Computed values

When AgRhCl6 in C2/m is calculated with HSE, the calculated least direct gap is 0.44 eV, the calculated band gap with spin-orbit coupling is 0.20 eV and the calculated least direct gap with spin-orbit coupling is 0.43 eV.
When SrCa4O5 in C2/m is calculated with HSE, the net magnetic moment is 0.00 μB/atom.
When a substitutional Pr impurity at the Cd site (PrCd) in ordered Cd0.5Zn0.5O in Pna21 (at the chemical potential limit most favorable to the defect) is calculated with r2SCAN with HSE06 band edges (remark: further charges may be stable), the formation energy with Fermi level at valence band top (charge +1) is -1.76 eV.
When La4SnPS2 in P2/m is calculated with r2SCAN+rVV10, the interband ε2 (0.5 eV) is 7.9, the interband ε2 (0.75 eV) is 6.5, the interband ε2 (1 eV) is 8.8, the interband ε2 (1.25 eV) is 9.3, the interband ε2 (1.5 eV) is 8.9 and the interband ε2 (2 eV) is 7.1.